First-principles data

| Crystal | Symmetry | Theory | Result |
|---|---|---|---|
| monoclinic LiGaI$_{3}$ | P2$_{1}$/m | r²SCAN+rVV10 | average phonon frequency of the Li atoms 181 cm-1; average phonon frequency of the Ga atoms 164 cm-1; average phonon frequency of the I atoms 74 cm-1 |
| tetragonal SrCuSF | P4/nmm | r²SCAN | average phonon frequency of the Sr atoms 137 cm-1; average phonon frequency of the Cu atoms 87 cm-1; average phonon frequency of the S atoms 221 cm-1; average phonon frequency of the F atoms 272 cm-1 |
| 3R-calcium disilicide | R$\bar{3}$m | r²SCAN | average phonon frequency of the Ca atoms 177 cm-1; average phonon frequency of the Si atoms 285 cm-1 |
| monoclinic potassium hypophosphite (KH$_{2}$PO$_{2}$) | C2/c | r²SCAN | average phonon frequency of the K atoms 124 cm-1; average phonon frequency of the H atoms 1360 cm-1; average phonon frequency of the P atoms 480 cm-1; average phonon frequency of the O atoms 422 cm-1 |
| tetragonal Mg$_{4}$MnTe$_{4}$S | I$\bar{4}$ | r²SCAN+rVV10 | average phonon frequency of the Mg atoms 232 cm-1; average phonon frequency of the Mn atoms 158 cm-1; average phonon frequency of the Te atoms 96 cm-1; average phonon frequency of the S atoms 227 cm-1 |
| tetragonal Ag$_{2}$ZnGeTe$_{4}$ | I$\bar{4}$ | r²SCAN+rVV10 | average phonon frequency of the Ag atoms 81 cm-1; average phonon frequency of the Zn atoms 137 cm-1; average phonon frequency of the Ge atoms 177 cm-1; average phonon frequency of the Te atoms 111 cm-1 |
| orthorhombic ScNbPd$_{2}$Sn$_{2}$ | Pmn2$_{1}$ | r²SCAN | average phonon frequency of the Sc atoms 209 cm-1; average phonon frequency of the Nb atoms 174 cm-1; average phonon frequency of the Pd atoms 153 cm-1; average phonon frequency of the Sn atoms 139 cm-1 |
| triclinic C$_{10}$H$_{16}$CoO$_{10}$ | P$\bar{1}$ | r²SCAN+U+rVV10 | average phonon frequency of the Co atoms 202 cm-1; average phonon frequency of the H atoms 1676 cm-1; average phonon frequency of the C atoms 883 cm-1; average phonon frequency of the O atoms 482 cm-1 |
| rhombohedral CuInF$_{6}$ | R$\bar{3}$ | r²SCAN | average phonon frequency of the Cu atoms 288 cm-1; average phonon frequency of the In atoms 175 cm-1; average phonon frequency of the F atoms 309 cm-1 |
| Zr$_{3}$AlC$_{2}$ MAX phase | P6$_{3}$/mmc | r²SCAN | average phonon frequency of the Zr atoms 208 cm-1; average phonon frequency of the Al atoms 174 cm-1; average phonon frequency of the C atoms 542 cm-1 |
| Mn3SbTe3 | P63/m | r²SCAN+rVV10 | average phonon frequency of the Mn atoms 150 cm-1; average phonon frequency of the Sb atoms 89 cm-1; average phonon frequency of the Te atoms 97 cm-1 |
| hexagonal Zr$_{2}$N$_{2}$Se | P6$_{3}$/mmc | r²SCAN | average phonon frequency of the Zr atoms 208 cm-1; average phonon frequency of the N atoms 518 cm-1; average phonon frequency of the Se atoms 160 cm-1 |
| orthorhombic Zr$_{3}$O$_{3}$N$_{2}$ | Cmcm | r²SCAN | average phonon frequency of the Zr atoms 226 cm-1; average phonon frequency of the O atoms 410 cm-1; average phonon frequency of the N atoms 547 cm-1 |
| monoclinic Sc$_{3}$S$_{4}$ | C2/m | r²SCAN | average phonon frequency of the Sc atoms 204 cm-1; average phonon frequency of the S atoms 252 cm-1 |
| tetragonal ZnBeTe$_{2}$ | P$\bar{4}$m2 | r²SCAN+rVV10 | average phonon frequency of the Zn atoms 149 cm-1; average phonon frequency of the Be atoms 411 cm-1; average phonon frequency of the Te atoms 119 cm-1 |
| monoclinic BaNp(PO$_{4}$)$_{2}$ | C2/c | r²SCAN | average phonon frequency of the Ba atoms 80 cm-1; average phonon frequency of the Np atoms 121 cm-1; average phonon frequency of the P atoms 636 cm-1; average phonon frequency of the O atoms 495 cm-1 |